r²SCAN predicts that diiron boride (Fe2B) in Fddd has a convex hull distance ΔE_hull of 6 meV/atom, an E_coh of 5.41 eV atom⁻¹, a density of states at the Fermi level of 0.53 per eV per atom, an unrenormalised electronic heat capacity coefficient of 3.75 mJ/(mol K²) and a density of 7.39 g/cm³. When Fe2B (I4/mcm) is measured, the Sommerfeld coefficient is 10.641 mJ/(mol K²). When Fe2B (tetragonal, I4/mcm) is measured, the density is 7.34 g/cm³ (theoretical density).
r²SCAN gives Cu2Ge4TaTi in P4mm a convex hull distance ΔE_hull of 8 meV/atom, an E_coh of 4.76 eV atom⁻¹, a density of states at the Fermi level of 0.18 per eV per atom, an unrenormalised electronic heat capacity coefficient of 3.36 mJ/(mol K²), a density of 8.99 g/cm³ and a formation energy E_f calculated with spin–orbit coupling (SOC) of -0.263 eV atom⁻¹.
r²SCAN predicts that MnPt14Ta in P4/mmm has a convex hull distance ΔE_hull of 36 meV/atom, an E_coh of 6.02 eV atom⁻¹, a density of states at the Fermi level of 1.06 per eV per atom, an unrenormalised electronic heat capacity coefficient of 40.0 mJ/(mol K²), a density of 20.13 g/cm³ and a formation energy E_f calculated with spin–orbit coupling (SOC) of -0.335 eV atom⁻¹.
r²SCAN predicts that SrNi2Sn2 in C2/m has a convex hull distance ΔE_hull of 20 meV/atom, an E_coh of 3.93 eV atom⁻¹, a density of states at the Fermi level of 0.53 per eV per atom, an unrenormalised electronic heat capacity coefficient of 6.20 mJ/(mol K²), a density of 6.83 g/cm³ and a formation energy E_f calculated with spin–orbit coupling (SOC) of -0.406 eV atom⁻¹.
r²SCAN predicts that B4Ir4Pr in P4_2/n (remark: 4f levels left out) has a convex hull distance ΔE_hull of 0.0 meV/atom, a density of states at the Fermi level of 0.26 per eV per atom, an unrenormalised electronic heat capacity coefficient of 5.49 mJ/(mol K²), a density of 13.52 g/cm³ and a formation energy E_f calculated with spin–orbit coupling (SOC) of -0.605 eV atom⁻¹.
r²SCAN gives InIr2Zn in P4/mmm a convex hull distance ΔE_hull of 51 meV/atom, an E_coh of 4.72 eV atom⁻¹, a density of states at the Fermi level of 0.24 per eV per atom, an unrenormalised electronic heat capacity coefficient of 2.32 mJ/(mol K²), a density of 15.52 g/cm³ and a formation energy E_f calculated with spin–orbit coupling (SOC) of -0.160 eV atom⁻¹.
r²SCAN gives Al2MnPt9 in P4/mmm a convex hull distance ΔE_hull of 18 meV/atom, an E_coh of 5.77 eV atom⁻¹, a density of states at the Fermi level of 0.77 per eV per atom, an unrenormalised electronic heat capacity coefficient of 21.7 mJ/(mol K²), a density of 17.43 g/cm³ and a formation energy E_f calculated with spin–orbit coupling (SOC) of -0.619 eV atom⁻¹.
r²SCAN gives La2NiPdZn4 in Amm2 a convex hull distance ΔE_hull of 6 meV/atom, an E_coh of 3.32 eV atom⁻¹, a density of states at the Fermi level of 0.44 per eV per atom, an unrenormalised electronic heat capacity coefficient of 8.32 mJ/(mol K²) and a density of 7.59 g/cm³.
r²SCAN predicts that As4Ca2CuPt3 in P-4m2 has a convex hull distance ΔE_hull of 119 meV/atom, an E_coh of 4.41 eV atom⁻¹, a density of states at the Fermi level of 0.25 per eV per atom, an unrenormalised electronic heat capacity coefficient of 5.9 mJ/(mol K²), a density of 9.02 g/cm³ and a formation energy E_f calculated with spin–orbit coupling (SOC) of -0.738 eV atom⁻¹.
r²SCAN predicts that Hf2Ti3Si4 in P21/c has a convex hull distance ΔE_hull of 0.0 meV/atom, an E_coh of 5.96 eV atom⁻¹, a density of states at the Fermi level of 0.53 per eV per atom, an unrenormalised electronic heat capacity coefficient of 11.25 mJ/(mol K²), a density of 7.11 g/cm³ and a formation energy E_f calculated with spin–orbit coupling (SOC) of -0.911 eV atom⁻¹.
r²SCAN gives B2Co5GeMg2 in P4/mbm a convex hull distance ΔE_hull of 25 meV/atom, an E_coh of 4.53 eV atom⁻¹, a density of states at the Fermi level of 0.26 per eV per atom, an unrenormalised electronic heat capacity coefficient of 6.1 mJ/(mol K²) and a density of 6.89 g/cm³.
r²SCAN predicts that AlGa3Mg3 in C2/m has a convex hull distance ΔE_hull of 39 meV/atom, an E_coh of 2.57 eV atom⁻¹, a density of states at the Fermi level of 0.27 per eV per atom, an unrenormalised electronic heat capacity coefficient of 4.48 mJ/(mol K²) and a density of 3.78 g/cm³.
r²SCAN gives AcCd5 in P6/mmm a convex hull distance ΔE_hull of 12 meV/atom, an E_coh of 1.76 eV atom⁻¹, a density of states at the Fermi level of 0.36 per eV per atom, an unrenormalised electronic heat capacity coefficient of 5.16 mJ/(mol K²), a density of 8.68 g/cm³ and a formation energy E_f calculated with spin–orbit coupling (SOC) of -0.276 eV atom⁻¹.
r²SCAN gives Pd4Cu3Ag in P4/mmm a convex hull distance ΔE_hull of 41 meV/atom, an E_coh of 3.94 eV atom⁻¹, a density of states at the Fermi level of 0.38 per eV per atom, an unrenormalised electronic heat capacity coefficient of 7.28 mJ/(mol K²) and a density of 10.73 g/cm³.
r2SCAN+rVV10 gives Hf3Te4 in C2/m a convex hull distance ΔE_hull of 21 meV/atom, an E_coh of 5.16 eV atom⁻¹, a density of states at the Fermi level of 0.41 per eV per atom, an unrenormalised electronic heat capacity coefficient of 6.79 mJ/(mol K²), a density of 9.45 g/cm³ and a formation energy E_f calculated with spin–orbit coupling (SOC) of -0.860 eV atom⁻¹.
r²SCAN gives Hf3Pt12Au in P4/mmm a convex hull distance ΔE_hull of 6 meV/atom, an E_coh of 6.54 eV atom⁻¹, a density of states at the Fermi level of 0.52 per eV per atom, an unrenormalised electronic heat capacity coefficient of 19.5 mJ/(mol K²), a density of 19.9 g/cm³ and a formation energy E_f calculated with spin–orbit coupling (SOC) of -0.849 eV atom⁻¹.